First-principles data

ordered Ti0.5Hf0.5Ga0.5Al0.5 (Pmmm), on the lattice of TiNbGaAl / HSE06 / lowest optical phonon frequency at Γ (imaginary shown as negative) 164.6 cm-1
CuSc2SbO6 (R3) / r²SCAN / Sb 5p PDOS per atom integrated over occupied states 1.1 / centre of gravity of the occupied Sb 5p states with respect to the top of the valence band -7.00 eV / O 2p PDOS per atom integrated over occupied states 5.0 / centre of gravity of the occupied O 2p states with respect to the top of the valence band -4.83 eV
WPt2Au (P4/mmm) / r²SCAN / ρλ figure of merit along the worst transport axis 12.1 ×10⁻¹⁶ Ω m²
maximum microcline (KAlSi3O8) / r²SCAN / ΔE(VB1–VB2) 0.05 eV
BiZr3F15 (P-1) / HSE06 / calculated electronic band gap 6.96 eV
Cs2TeCl4Br2 (I4/mmm), (100) slab, 15.1 Å film / HSE06 / E_vac − E_CBM 3.54 eV
MnNi2Pt3 (Cmmm) / r²SCAN / Js 0.34 T / spin polarisation P(EF) -47 %
Ca(PF6)F (P-1) / r²SCAN / rms vibrational amplitude of calcium along a single axis at T = 0 K 0.051 Å / rms vibrational amplitude of phosphorus along a single axis at T = 0 K 0.044 Å / rms vibrational amplitude of fluorine along a single axis at T = 0 K 0.065 Å
Y6AsP2Te3 (C2/m), (001) slab, outermost layer half a plane of Te, subsurface 3 Y / r2SCAN+rVV10 / E_vac − EF 4.62 eV
CsNi2F6 (Fd-3m) / r2SCAN+U / Js 0.27 T / spin polarisation P(EF) 100 %
La2ZrIrP2O2 (P-4m2) / r²SCAN / La 5d PDOS per atom integrated over occupied states 1.4 / centroid of the occupied La 5d PDOS (EF = 0) -4.23 eV / La 4f PDOS per atom integrated over occupied states 0.2 / centroid of the occupied La 4f PDOS (EF = 0) -3.38 eV / Zr 4d PDOS per atom integrated over occupied states 3.1 / centroid of the occupied Zr 4d PDOS (EF = 0) -3.08 eV
Zn2OS (I-42d) / r2SCAN + SOC / intrinsic a-axis conductivity per unit relaxation time (σa/τ) at T = 900 K 0.00016 ×10¹⁸ per Ω m s / σcc/τ at zero doping and T = 900 K 0.00017 ×10¹⁸ per Ω m s
TlGa3Al2Sb6 (P3m1) / vdW-DF-cx / calculated electronic band gap 0.00 eV
Pb6STe5 (P-1) / HSE06 / calculated width of the largest electronic gap close to EF 1.127 eV / calculated energy gap between occupied and unoccupied states 1.127 eV
La4IrTe3 (Cmmm) / r2SCAN+rVV10 (remark: metallic, and in good metals electrons carry most of the heat) / vl 3.58 km/s / shear wave velocity 1.83 km/s / Debye sound velocity vD 2.05 km/s / characteristic Debye temperature Θ 192 K / minimal lattice thermal conductivity (k_min) 0.40 W/(m·K)
DyOsB2 (Pnma) / r²SCAN / ε2^inter(0.5 eV) 61 / ε2^inter(0.75 eV) 26 / ε2^inter(1 eV) 17 / ε2^inter(1.25 eV) 16 / ε2^inter(1.5 eV) 21 / ε2^inter(2 eV) 19
Y2AlS (Cmcm) / r²SCAN (remark: metallic, and in good metals electrons carry most of the heat) / Pugh's ductility index (B/G) 2.21 / vl 5.26 km/s / shear wave velocity 2.79 km/s / Debye sound velocity vD 3.12 km/s / characteristic Debye temperature Θ 326 K / minimal lattice thermal conductivity (k_min) 0.74 W/(m·K)
La6Co2Al (Immm) / r²SCAN / Bader partial charge averaged over La sites 0.72 e / Bader partial charge averaged over Co sites -1.53 e / Bader partial charge averaged over Al sites -1.24 e
HfZr2TiCu2 (P4mm) / r²SCAN / CIELAB lightness 81 / CIELAB red-green coordinate a* -2 / CIE b* -2 / CIELAB chroma C* 3
ordered InP0.5Sb0.5 (Cm) / r2SCAN+D3(BJ) / atomic volume 29.7 Å3/atom
La2Rh4AuAs3 (P-4m2) / r²SCAN / calculated electronic band gap 0.00 eV
BeZnSi2As4 (I-4) / r²SCAN / rms vibrational amplitude of beryllium along a single axis at T = 0 K 0.068 Å / rms vibrational amplitude of zinc along a single axis at T = 0 K 0.045 Å / rms vibrational amplitude of silicon along a single axis at T = 0 K 0.047 Å / rms vibrational amplitude of arsenic along a single axis at T = 0 K 0.039 Å
K2SnTeO6 (R3) / r²SCAN / avg. Bader vol. (K) 18.8 Å^3 / avg. Bader vol. (Sn) 10.5 Å^3 / avg. Bader vol. (Te) 8.9 Å^3 / avg. Bader vol. (O) 16.1 Å^3
Ta2Ni2AlIn (P-4m2) / HISS / calculated electronic band gap 0.34 eV